Calculated properties

HfNi$_{2}$Si$_{2}$ in Fmmm, #69 by WC => volume of the unit cell 266.6 Å³, number of formula units Z 4
CaPbScIn in F$\bar{4}$3m, #216 by PET-OMAD-S (machine-learned potential) => volume of the unit cell 401.9 Å³, number of formula units Z 4, volume per atom 25.12 Å³
Sc2GaAl2N5 in F222 by DFT (r2SCAN) => volume of the unit cell 486.8 Å³, number of formula units Z 4
TiAu$_{6}$Al$_{6}$ in Immm, #71 by PET-OMat-S (machine-learned potential) => volume of the unit cell (26 atoms) 462.9 Å³